Calculated properties

According to DFT (r2SCAN), CrCu4Sn in F-43m has a magnitude of the Cr spin magnetic moment with spin-orbit coupling of 3.75 μB and a total spin magnetic moment with spin-orbit coupling of 3.98 μB per formula unit.
At the DFT (r2SCAN) level, ScCoIr2Ga4 in R-3m shows a magnitude of the Co spin magnetic moment with spin-orbit coupling of 1.32 μB.